DFT results

compound, theory, remark, amorphous limit of thermal conductivity (Cahill–Pohl) at room temperature [W/m·K], high-temperature k_min from the Cahill model [W/m·K], longitudinal acoustic velocity [km s⁻¹], shear-wave velocity V_S [km s⁻¹]
amorphous 38.1Ta2O5·41.3HfO2·11.9La2O3·8.7Nb2O5, r2SCAN+rVV10, a learned potential made the glass, 0.79, 0.85, 4.20, 2.26
amorphous Ge18Te27Se29S26, r2SCAN+rVV10, a learned potential made the glass; its conductivities tend to be high, 0.26, 0.26, 2.20, 1.20
amorphous (In2O3)0.325(ZnO)0.344(SnO2)0.331, r2SCAN+rVV10, a learned potential made the glass, 0.90, 1.0, 4.99, 2.46
amorphous Zr0.58Hf0.27La0.15O1.216N0.473, r2SCAN+rVV10, a learned potential made the glass, 0.94, 1.1, 5.31, 2.75
amorphous (Ga2O3)0.407(In2O3)0.22(SnO2)0.374, r2SCAN+rVV10, a learned potential made the glass, 1.0, 1.1, 5.38, 2.74
amorphous 57ZnO·30SiO2·13GeO2, r2SCAN+rVV10, a learned potential made the glass, 0.96, 1.1, 5.10, 2.71
amorphous 56.2In2O3·43.8HfO2, r2SCAN+rVV10, a learned potential made the glass, 0.88, 0.97, 4.80, 2.42
amorphous 66.2SiO2·25Al2O3·8.8ZrO2, r2SCAN+rVV10, a learned potential made the glass, 1.1, 1.3, 6.14, 3.63